compound, space group, functional, log moment slope with log volume, hydrostatic bulk modulus [GPa]
V6WAl2, P-31m, DFT (r2SCAN), 16.1, 149
V12MnGe3, Pmmm, DFT (r2SCAN), 5.80, 180
ScWFe4, F-43m, DFT (r2SCAN), 1.31, 165
NiGaCr4S8, F-43m, DFT (r2SCAN), 0.59, 92.8
Y2FeCoGe4, Amm2, DFT (r2SCAN), 1.56, 101
Pt2ScO6, P-31m, DFT (r2SCAN), 0.15, 175
Ti2Se3, R-3, DFT (r2SCAN), 9.03, 59.1
Ag3NiF7, C2/m, r2SCAN+U, 0.08, 59.9